DFT results

compound, symmetry, theory, scattering efficiency per unit path length and solid angle of the strongest Raman peak [×10⁻⁹ per cm per sr], sum of the scattering efficiencies of all Raman lines [×10⁻⁹ per cm per sr]
TiRh, P4/mmm, r2SCAN, 0, 0